First-principles data

GGA-PBEsol predicts that AlNi2PtSc4 (R-3m) has a cell volume (hexagonal axes) of 403.4 Å³ and a number of formula units Z of 3. GGA-PBEsol gives In3Na3SeS5 (P31m) a volume of the unit cell of 256.6 Å³ and a number of atoms in the cell of 12. PET-OMat-S (machine-learned potential) predicts that Nb5TaN6 (Pmm2) has a unit cell volume of 133.0 Å³ and a number of atoms in the cell of 12. PET-OMAD-S+D3(BJ) (machine-learned potential) gives Mg4Hg2SeTe5 (P3m1) a volume of the conventional unit cell (12 atoms) of 375.3 Å³. HISS gives NbWRu6Si4 (I4/mmm) a unit cell volume of 309.9 Å³ and a number of atoms in the cell of 24. GGA-PBEsol gives Ga3AlInIrNd (Fmmm) (remark: not the ground state) a cell volume (Z = 8) of 1066 Å³ and a volume per atom of 19.03 Å³. r²SCAN predicts that Pd3IrSc4 (P4/mmm) has a unit-cell volume (8 atoms) of 140.1 Å³ and a volume per atom of 17.52 Å³. LDA predicts that Al4B4N4As3P (P-6m2) has a cell volume V (Z = 1) of 234.5 Å³.